Computed values

Task: estimate the r2SCAN+rVV10 result for PtSnTe (Pmn21).
Answer: total magnetic moment per formula unit 0.00 μB